Simulation summary

With r2SCAN, we obtain for scandium niobium oxide (ScNbO₃) [R-3] a density of 4.96 g/cm³, an energy above competing phases of 125 meV/atom and a cohesive energy of 6.92 eV/atom. Calculations on Mn2CoSi [Pmmm] with r2SCAN yield an absorption of a small sphere in water (400 to 700 nm) of 10 μm²/μm³ and an absorption of a small sphere in water (700 to 1350 nm) of 4.7 μm²/μm³. Calculations on F-43m HfPdSn(110) on Fm-3m Na2O(110) with r2SCAN+rVV10 with HSE06 band edges yield a valence offset (film less substrate) of 3.04 eV and a conduction offset (film less substrate) of 0.0285 eV. Calculations on La2ZnIn3 [Cm] with r2SCAN yield a resistivity times mean free path along worst axis of 44.3 ×10⁻¹⁶ Ω m² and a spin polarisation of current of 39 %. Calculations on Hᵢ in calcium aluminum telluride (CaAl₂Te₄) [P4/nbm] with DD-RSH-CAM yield a transition level above valence band (+1/-1) of 1.39 eV and a transition level below conduction band (+1/-1) of 0.81 eV. With HSE06 with spin–orbit coupling, we obtain for p-type carriers in Ge1 P7 [P2₁/c] a Seebeck coefficient at 300 K (doping 1e+18 per cm³) of 444 μV/K, a Seebeck coefficient at 300 K (doping 1e+19 per cm³) of 250 μV/K, a Seebeck coefficient at 300 K (doping 1e+20 per cm³) of 90 μV/K and a Seebeck coefficient at 300 K (doping 1e+21 per cm³) of 23 μV/K. Calculations on zinc scandium fluoride (ZnScF₅) [C2/c] with r2SCAN yield an electrons per atom (filled shells, Zn 3d) of 9.9, a band centre from the valence band top (filled shells, Zn 3d) of -2.67 eV, an electrons per atom (filled shells, Sc 3d) of 1.0, a band centre from the valence band top (filled shells, Sc 3d) of -2.92 eV, an electrons per atom (filled shells, F 2p) of 5.7 and a band centre from the valence band top (filled shells, F 2p) of -2.20 eV. With r2SCAN, we obtain for the 193Ir Mössbauer spectrum of BaCaLa2Ir [P4/mmm] an isomer shift against Ir metal (Ir) of 3.42 mm/s.